First-principles data

AlPS4 in I222, electrons by HSE06 with spin–orbit coupling → maximum PF/τ at 300 K 5.2 ×10¹⁰ W/(m K² s), maximum PF/τ at 600 K 14 ×10¹⁰ W/(m K² s), maximum PF/τ at 900 K 24 ×10¹⁰ W/(m K² s)
orthorhombic ZrP$_2$O$_7$ in Pnnm, point defect Al$_{Zr}$, under the most favorable growth conditions for the defect by r²SCAN with HSE06 band edges (remark: further charges may be stable; The perfect crystal gains by a distortion that a defect or a carrier set off in another calculation, so it is probably unstable at 0 K, and these numbers are for the undistorted form) → energy of formation for net charge 0 with the electron chemical potential at the VBM 1.90 eV, energy of formation for net charge -1 with the electron chemical potential at the VBM 3.85 eV
Ba2ZnO3 in C2/c, Cr on Zn's site, in the growth that favours it most by r²SCAN with HSE06 band edges → energy of formation for net charge +4 with the electron chemical potential at the VBM -5.44 eV, energy of formation for net charge +3 with the electron chemical potential at the VBM -5.23 eV, energy of formation for net charge +2 with the electron chemical potential at the VBM -4.29 eV, energy of formation for net charge +1 with the electron chemical potential at the VBM -1.68 eV, energy of formation for net charge 0 with the electron chemical potential at the VBM 1.43 eV, energy of formation for net charge -1 with the electron chemical potential at the VBM 5.12 eV
CuIBr5 in P-1 by r²SCAN+rVV10 → Bader partial charge averaged over Cu sites 0.81 e, Bader partial charge averaged over I sites 0.81 e, Bader partial charge averaged over Br sites -0.32 e
2H-MoSe$_2$, neutral point defect Vac$_{Se}$, Se-rich by r²SCAN+rVV10 → E$_{form}$ 3.04 eV
rhombohedral Np$_3$MgNa$_4$N$_8$ in R$\bar{3}$m by r²SCAN → energy of cohesion 4.56 eV atom⁻¹, volumetric mass density 7.04 g/cm^3, ΔE$_f$ with SOC -1.021 eV atom⁻¹
tetragonal AgPt$_4$Ni in P4/mmm by r²SCAN → formation energy -0.06 eV atom⁻¹
Ti5VC3 in C2/m by r²SCAN → imaginary part of the dielectric constant due to interband transitions at 0.5 eV 27, imaginary part of the dielectric constant due to interband transitions at 0.75 eV 23, imaginary part of the dielectric constant due to interband transitions at 1 eV 24, imaginary part of the dielectric constant due to interband transitions at 1.25 eV 23, imaginary part of the dielectric constant due to interband transitions at 1.5 eV 19, imaginary part of the dielectric constant due to interband transitions at 2 eV 17
rhombohedral TaBa$_3$LiO$_6$ in R$\bar{3}$c by r²SCAN → C11 170 GPa, C12 86.4 GPa, C13 46.4 GPa, C33 147 GPa, C44 18.7 GPa, C14 -8.9 GPa
monoclinic AlBa$_5$ in C2/m by r²SCAN → C11 20.1 GPa, C12 5.3 GPa, C13 4.2 GPa, C22 25.2 GPa, C23 5.4 GPa, C33 17.1 GPa
orthorhombic ZnMgSe$_2$ in Pmn2$_1$ by r²SCAN+rVV10 shifted to the HSE06 gap → E$_{onset}$ (direct absorption, α = 1/μm) 3.03 eV, theoretical absorption onset energy minus bandgap 0.05 eV, E$_{onset}$ (direct absorption, α = 10/μm) 4.02 eV, α$_{dir}$(589 nm) 0.00 per μm, ideal solar cell efficiency η (thickness L = 0.5 μm, direct absorption) 4.2 %
triclinic MnHg$_2$RbBr$_8$ in P$\bar{1}$ by r²SCAN+U+rVV10 → E_above_hull 49 meV per atom, volumetric mass density 5.36 g/cm^3, ΔE$_f$ with SOC -0.885 eV atom⁻¹
monoclinic Cu$_2$Pd$_8$Sc in C2/m by r²SCAN → real part ε$_1$ of the complex permittivity for 633 nm light -7.9, imaginary relative permittivity (2nk) at 633 nm 25
monoclinic NbSmO$_4$ in C2/c by r²SCAN → Sm root mean square displacement (1D RMSD) at 0 K 0.031 angstrom, Nb root mean square displacement (1D RMSD) at 0 K 0.033 angstrom, O root mean square displacement (1D RMSD) at 0 K 0.057 angstrom
monoclinic SnMgPAs in Cc by SevenNet-0+D3(BJ) (machine-learned potential) → volume 25.8 Å^3/atom
a-O$_{0.6667}$Hf$_{0.1667}$Si$_{0.1667}$, point defect Nb$_{Hf}$ by HSE (remark: this method missed its lab check; a learned potential made the glass) → standard deviation over sites of the vertical charge transition level above the VBM, charge +1 to 0 0.35 eV, standard deviation over sites of the vertical charge transition level above the VBM, charge 0 to +1 0.28 eV, standard deviation over sites of the vertical charge transition level above the VBM, charge -1 to 0 0.32 eV